Ba3SrO4 [Cmmm] / hybrid DFT (HSE06) / unit cell volume: 322.3 Å³ / number of formula units Z: 2 / volume per atom: 20.14 Å³
Ba2NiLi [R3m] / PET-OMat-S (machine-learned potential) / unit cell volume (hexagonal axes): 445.1 Å³ / number of atoms in the cell: 12 / volume per atom: 37.09 Å³
Fe2TiO4 (ferrous orthotitanate) [C2/m] / r2SCAN+U / unit cell volume (28 atoms): 311.6 Å³
Ba2CoNbO6 [I4/mmm] / r2SCAN+U / unit cell volume (Z = 2): 266.4 Å³ / volume per atom: 13.32 Å³
Lu2SnTe [I-42d] / hybrid DFT (HSE06) / unit cell volume: 643.1 Å³ / number of formula units Z: 4
Mn2Zn2N [P4/mmm] / DFT (r2SCAN) / unit cell volume: 64.60 Å³ / number of atoms in the cell: 5
Cu5Pt3 [P-6m2] / DFT (PBE) / unit cell volume: 114.1 Å³ / number of formula units Z: 1
Au2O (aurous oxide) [Pn-3m] / DFT (PBEsol) (remark: doubtful) / unit cell volume (Z = 2): 102.5 Å³
Ba2YPaO6 [C2/m] / DFT (r2SCAN) / unit cell volume: 334.6 Å³ / number of atoms in the cell: 20
Ba3Zn2Sb4 [C2/m] / DFT (r2SCAN) / unit cell volume: 607.7 Å³ / number of atoms in the cell: 18
Ca2LaRh [Pnma] / DFT (r2SCAN) / unit cell volume (16 atoms): 502.2 Å³
GeSi4H2 [P3m1] / r2SCAN+D4 / unit cell volume (14 atoms): 252.7 Å³